r2SCAN gives Ga2O3 in R-3, no. 148 a cell volume (hexagonal axes, Z = 6) of 302.7 Å³. r2SCAN predicts that La2LuTl in P4/mmm, no. 123 has a cell volume of 121.9 Å³ and a number of atoms in the cell of 4. HSE06 gives CuSi2P3 in Cc, no. 9 a cell volume of 430.6 Å³ and a number of atoms in the cell of 24. PBEsol gives In2Si2S3O3 in P1 a cell volume (Z = 1) of 171.0 Å³ and a volume per atom of 17.10 Å³. PBEsol gives SnB2ZrS3O3 in P1, no. 1 a cell volume (Z = 1) of 174.0 Å³. MACE-MPA-0 (machine-learned potential) gives Rb4Pd2SeS3 in Cm, no. 8 a cell volume of 562.2 Å³, a number of formula units Z of 2 and a volume per atom of 28.11 Å³. HSE06 gives ZnMn2WN4 in P-42m, no. 111 a cell volume of 101.3 Å³ and a number of atoms in the cell of 8. r2SCAN predicts that CeUSb2 in Fd-3m has a cell volume (Z = 16) of 2095 Å³ and a volume per atom of 32.73 Å³. r2SCAN predicts that BiSnTaO6 in P-31c has a cell volume (18 atoms) of 246.2 Å³. MACE-MPA-0 (machine-learned potential) gives BaSrTi2O6 in Pm a cell volume of 128.9 Å³ and a number of atoms in the cell of 10. SevenNet-0 (machine-learned potential) predicts that InScGaAlO6 in R3, no. 146 has a cell volume (hexagonal axes) of 327.2 Å³ and a number of atoms in the cell of 30. SevenNet-l3i5 (machine-learned potential) gives Li2BiAsF12 in P-1, no. 2 a cell volume (Z = 1) of 222.2 Å³.